First-principles data

r2SCAN meta-GGA gives LiAlP4 [P41] a cell volume V (Z = 4) of 488.9 Å³.
PBE+U gives orthorhombic Ag2Mn2Ge2O7 [Ama2] a unit-cell volume (52 atoms) of 775.3 Å³.
r2SCAN+rVV10 gives ZrAg4As3 [P21/c] a conventional cell volume of 1171 Å³ and a number of atoms in the cell of 64.
HSE06 hybrid DFT predicts that monoclinic Ca9Sc2O12 [C2/m] has a conventional cell volume of 621.5 Å³ and a number of formula units Z of 2.
PET-MAD-S 1.6 (machine-learned potential) gives monoclinic Fr2Ga2Bi2O [C2/m] a unit cell volume of 475.3 Å³, a number of formula units Z of 2 and a volume per atom of 33.95 Å³.
PET-OMAD-S (machine-learned potential) gives tetragonal BaCu2Se2 [I4/mmm] a conventional cell volume of 206.7 Å³ and a number of formula units Z of 2.
rev-vdW-DF2 predicts that rhombohedral Ba2AuI2 [R-3m] has a cell volume V (hexagonal axes, 15 atoms) of 673.0 Å³.
r2SCAN meta-GGA predicts that hexagonal CaAlSi [P63/mmc] has a cell volume V (Z = 4) of 265.3 Å³.
r2SCAN meta-GGA gives Ta4Re3Ir [Pmmm] a volume of the unit cell (8 atoms) of 129.3 Å³ and a volume per atom of 16.16 Å³.
DFT (PBEsol) predicts that orthorhombic Pb3Si2C3 [Fmm2] has a unit-cell volume (Z = 4) of 613.6 Å³ and a volume per atom of 19.18 Å³.
r2SCAN+rVV10 gives SrPdSb [P-6m2] a unit cell volume of 80.46 Å³ and a number of atoms in the cell of 3.
r2SCAN+rVV10 predicts that triclinic RbBr6Cl [P1] has a unit cell volume (8 atoms) of 287.4 Å³.
r2SCAN meta-GGA predicts that Pb3SnTe4 [Cmmm] has a volume of the unit cell of 548.2 Å³ and a number of atoms in the cell of 16.
r2SCAN meta-GGA gives tetragonal CePrO2Te [I4mm] a conventional cell volume (10 atoms) of 217.5 Å³ and a volume per atom of 21.75 Å³.
r2SCAN meta-GGA gives CaSO3 [P21/m] a cell volume of 125.4 Å³ and a number of formula units Z of 2.
PET-OMat-S (machine-learned potential) predicts that chalcopyrite silver indium ditelluride has a conventional cell volume (Z = 4) of 561.3 Å³.
r2SCAN meta-GGA predicts that monoclinic iridium monosilicide (IrSi) [P21/c] has a cell volume of 112.9 Å³ and a number of formula units Z of 4.
r2SCAN meta-GGA predicts that cubic iron palladium (FePd) [Pm-3m] (remark: not the ground state) has a cell volume (Z = 1) of 28.08 Å³.
PET-MAD-S 1.6 (machine-learned potential) gives rhombohedral Al2CS [R-3m] a volume of the unit cell (hexagonal axes) of 143.2 Å³ and a number of atoms in the cell of 12.
r2SCAN meta-GGA predicts that rhombohedral Ti2W3C3 [R-3m] has a conventional cell volume (hexagonal axes, Z = 3) of 281.5 Å³.
r2SCAN meta-GGA predicts that rhombohedral cobalt monoboride (CoB) [R-3m] has a conventional cell volume (hexagonal axes, 12 atoms) of 99.60 Å³ and a volume per atom of 8.300 Å³.
DFT (PBEsol) gives ZnCd5Te6 [P31m] a cell volume V of 393.1 Å³ and a number of formula units Z of 1.
PET-MAD-S 1.6 (machine-learned potential) predicts that monoclinic ordered Sn0.5Ge0.5Si2N4 [Pm] has a unit cell volume of 163.8 Å³, a number of atoms in the cell of 14 and a volume per atom of 11.70 Å³.
CHGNet 0.3.0 (machine-learned potential) predicts that orthorhombic SrFe2O3 [Cmmm] (remark: doubtful: it relaxed to a cell whose proportions differ from the given one's by over 8%) has a unit-cell volume (Z = 2) of 174.3 Å³.
DFT (PBE) gives rhombohedral Sm2Mn17C3 [R-3m] a volume of the conventional unit cell (hexagonal axes, Z = 3) of 805.2 Å³.
PET-MAD-S 1.6+D3(BJ) (machine-learned potential) gives rhombohedral Zn7S2Se3Te2 [R3m] a cell volume (hexagonal axes) of 965.0 Å³, a number of atoms in the cell of 42 and a volume per atom of 22.98 Å³.
RPBE gives magnetoplumbite-type barium ferrite a conventional cell volume of 723.8 Å³, a number of formula units Z of 2 and a volume per atom of 11.31 Å³.
r2SCAN+rVV10 gives Na3Mg2SbS6 [C2/m] a unit cell volume (24 atoms) of 475.4 Å³.
PET-OMAD-S (machine-learned potential) predicts that hexagonal Sn2GeSi [P-6m2] has a volume of the conventional unit cell of 221.4 Å³ and a number of formula units Z of 2.
vdW-DF-cx gives cubic LaIn3 [Pm-3m] a unit-cell volume (4 atoms) of 106.0 Å³.
HSE06 hybrid DFT predicts that La6N4SeS [C2/m] has a volume of the conventional unit cell of 501.4 Å³ and a number of formula units Z of 2.
r2SCAN meta-GGA gives monoclinic Na2SbInTe4 [P2/m] a unit cell volume (8 atoms) of 248.4 Å³.